tetragonal Sc5Si2Sn in #140 / r2SCAN meta-GGA / total m_s (with SOC) 0.99 μB per formula unit
monoclinic AuLa3Ni in #12 / r2SCAN meta-GGA / total m_s (with SOC) 0.61 μB per formula unit
cubic Mn4RuTa in #216 / r2SCAN meta-GGA / total m_s (with SOC) 1.06 μB per formula unit
Sr3PaV2O9 in P1 / r2SCAN+U / total m_s (with SOC) 3.00 μB per formula unit
monoclinic Cl4FNp2O2 in #12 / r2SCAN+U / total m_s (with SOC) 4.79 μB per formula unit
hexagonal Au3Zr5 in #193 / r2SCAN meta-GGA / total m_s (with SOC) 1.55 μB per formula unit
Ni15CuSb4 in P4/mmm / r2SCAN meta-GGA / total m_s (with SOC) 1.32 μB per formula unit
orthorhombic Au5Ba12Sr in #71 / r2SCAN meta-GGA / total m_s (with SOC) 0.88 μB per formula unit
TaCoP in P21/m / r2SCAN meta-GGA / total m_s (with SOC) 0.10 μB per formula unit
rhombohedral Cl12PaTl6 in #148 / r2SCAN+rVV10 / total m_s (with SOC) 0.99 μB per formula unit
Sc4TeSe in P21/m / r2SCAN meta-GGA / total m_s (with SOC) 1.64 μB per formula unit
triclinic O20V5W3 in #1 / r2SCAN+U / total m_s (with SOC) 3.00 μB per formula unit
monoclinic Ba4I2PdTe in #10 / r2SCAN+rVV10 / total m_s (with SOC) 1.65 μB per formula unit
orthorhombic Ba4BiS2 in #63 / r2SCAN+rVV10 / total m_s (with SOC) 0.98 μB per formula unit
rhombohedral GeNa3Np3S8 in #166 / r2SCAN meta-GGA / total m_s (with SOC) 9.61 μB per formula unit